DFT-r2SCAN gives CsGeTaS5 in P-1, No. 2 ((001) plane strained biaxially by +3.6%, remaining dimensions unchanged) (remark: doubtful) a CBM effective mass of 0.60 mₑ. DFT-PBEsol gives Tl5Br4I in C2/m (remark: doubtful) a CBM effective mass of 0.29 mₑ. r2SCAN+rVV10 gives Al2InAg3Se6 in I-4, No. 82 a CBM effective mass of 0.15 mₑ. TASK predicts that GaAsO4 in P21/c, No. 14 has a CBM effective mass of 0.33 mₑ.